First-principles data

Ti₆CoZn₅ [Immm]; r2SCAN; resistivity × MFP, worst axis: 52.2 ×10⁻¹⁶ Ω m²
Mg4Ir2GeSi [P-6m2]; r2SCAN; resistivity × MFP, worst axis: 231 ×10⁻¹⁶ Ω m²
V₄SnC₂As [P6̄m2]; r2SCAN; resistivity × MFP, worst axis: 23.6 ×10⁻¹⁶ Ω m²; current spin polarization: -9 %
Zr₅Ru₆In [Immm]; r2SCAN; resistivity × MFP, worst axis: 29.2 ×10⁻¹⁶ Ω m²